ottemannite tin sesquisulfide (No. 62) by r2SCAN+rVV10 → closest Sn–S contact distance 2.51 Å
K2NiIO6 (No. 12) by r²SCAN → K-site Vzz 1.45 ×10²¹ V/m², EFG asymmetry parameter η at the K site 0.53, size of the K NMR quadrupolar coupling CQ 2.11 MHz, position of the highest-frequency peak in the potassium NQR spectrum 1.10 MHz, Ni-site Vzz -6.42 ×10²¹ V/m², EFG asymmetry parameter η at the Ni site 0.31